C18H22CuN4O8 (space group P-1) by r2SCAN+rVV10 -> 2p orbital population per C atom (occupied states) 2.5, occupied C 2p band center relative to the valence band maximum -5.61 eV, 2p orbital population per O atom (occupied states) 4.7, occupied O 2p band center relative to the valence band maximum -3.32 eV
Ag2GeSnSr (space group I4mm) by r2SCAN -> 4d orbital population per Ag atom (occupied states) 9.8, Ag 4d-band center vs. E_F (occupied states) -5.00 eV, 5s orbital population per Sn atom (occupied states) 1.6, Sn 5s-band center vs. E_F (occupied states) -7.47 eV, 5p orbital population per Sn atom (occupied states) 3.3, Sn 5p-band center vs. E_F (occupied states) -2.47 eV
C14H10N2O5Zn (space group P2/c) by r2SCAN+rVV10 -> 2p orbital population per N atom (occupied states) 3.1, occupied N 2p band center relative to the valence band maximum -4.07 eV, 1s orbital population per H atom (occupied states) 0.6, occupied H 1s band center relative to the valence band maximum -6.09 eV, 3d orbital population per Zn atom (occupied states) 9.9, occupied Zn 3d band center relative to the valence band maximum -4.85 eV
Y6Fe2Ga (space group Immm) by r2SCAN -> 4d orbital population per Y atom (occupied states) 2.1, Y 4d-band center vs. E_F (occupied states) -1.35 eV, 3d orbital population per Fe atom (occupied states) 6.8, Fe 3d-band center vs. E_F (occupied states) -2.18 eV, 4s orbital population per Ga atom (occupied states) 1.2, Ga 4s-band center vs. E_F (occupied states) -6.10 eV
GaRh5Y2Zn2 (space group P4/mbm) by r2SCAN -> 4s orbital population per Ga atom (occupied states) 1.2, Ga 4s-band center vs. E_F (occupied states) -6.78 eV, 4p orbital population per Ga atom (occupied states) 2.2, Ga 4p-band center vs. E_F (occupied states) -3.02 eV
Fe4Pd3Rh2 (space group P-3m1) by r2SCAN -> 3d orbital population per Fe atom (occupied states) 6.4, Fe 3d-band center vs. E_F (occupied states) -3.75 eV, 4d orbital population per Rh atom (occupied states) 8.4, Rh 4d-band center vs. E_F (occupied states) -2.80 eV, 4d orbital population per Pd atom (occupied states) 9.3, Pd 4d-band center vs. E_F (occupied states) -3.51 eV
As2GdPd3 (space group C2/m) by r2SCAN -> 5d orbital population per Gd atom (occupied states) 2.0, Gd 5d-band center vs. E_F (occupied states) -3.04 eV, 4f orbital population per Gd atom (occupied states) 7.1, Gd 4f-band center vs. E_F (occupied states) -5.90 eV, 4d orbital population per Pd atom (occupied states) 9.2, Pd 4d-band center vs. E_F (occupied states) -3.48 eV
Cs2NiBr5 (space group I4mm) by r2SCAN+U+rVV10 -> 5p orbital population per Cs atom (occupied states) 6.0, occupied Cs 5p band center relative to the valence band maximum -6.67 eV, 3d orbital population per Ni atom (occupied states) 8.3, occupied Ni 3d band center relative to the valence band maximum -3.47 eV, 4p orbital population per Br atom (occupied states) 5.5, occupied Br 4p band center relative to the valence band maximum -1.47 eV
Sc2SrTe4 (space group Pnma) by r2SCAN+rVV10 -> 3d orbital population per Sc atom (occupied states) 1.7, 5s orbital population per Te atom (occupied states) 1.8, occupied Te 5s band center relative to the valence band maximum -10.81 eV, 5p orbital population per Te atom (occupied states) 4.9, occupied Te 5p band center relative to the valence band maximum -2.41 eV
Ca2Ga3Si (space group Cm) by r2SCAN -> 4s orbital population per Ga atom (occupied states) 1.2, Ga 4s-band center vs. E_F (occupied states) -6.52 eV, 4p orbital population per Ga atom (occupied states) 2.5, Ga 4p-band center vs. E_F (occupied states) -3.15 eV, 3p orbital population per Si atom (occupied states) 3.2, Si 3p-band center vs. E_F (occupied states) -3.22 eV
BiNiO6Pa (space group P312) by r2SCAN+U -> 6d orbital population per Pa atom (occupied states) 1.5, occupied Pa 6d band center relative to the valence band maximum -3.29 eV, 5f orbital population per Pa atom (occupied states) 1.4, occupied Pa 5f band center relative to the valence band maximum -1.96 eV, 2p orbital population per O atom (occupied states) 4.8, occupied O 2p band center relative to the valence band maximum -2.34 eV
Ti2As (space group Pnma) by r2SCAN -> 3d orbital population per Ti atom (occupied states) 3.1, Ti 3d-band center vs. E_F (occupied states) -1.48 eV, 4s orbital population per As atom (occupied states) 1.5, As 4s-band center vs. E_F (occupied states) -11.95 eV, 4p orbital population per As atom (occupied states) 3.9, As 4p-band center vs. E_F (occupied states) -4.12 eV